formula & method & remark & Seebeck coefficient at 300 K [μV/K] \\
\hline
non-crystalline Cu$_{71}$Zr$_{29}$ & DFT-r2SCAN & a learned potential made the glass; not converged & 1.9 \\